formula	symmetry	functional	result
Hf2O	Pnnm	r2SCAN meta-GGA	cell volume (6 atoms) 91.43 Å³
Y5Ge3C	P6_3/mcm	r2SCAN meta-GGA	cell volume 406.1 Å³; number of atoms in the cell 18; volume per atom 22.56 Å³